PaSc2C2 in P-3m1 was studied in r²SCAN, where its magnetic moment per formula unit equals 0.43 μB.
CuGa in P4/mmm was studied in r²SCAN, where its magnetic moment per formula unit equals 0.00 μB.
Within r²SCAN+rVV10, CoMo3Te4 in P-1, No. 2 is found to have a magnetic moment per formula unit of 0.00 μB.
FeRh3Ir12 in P4/mmm, No. 123 was studied in r²SCAN, where its magnetic moment per formula unit equals 0.00 μB.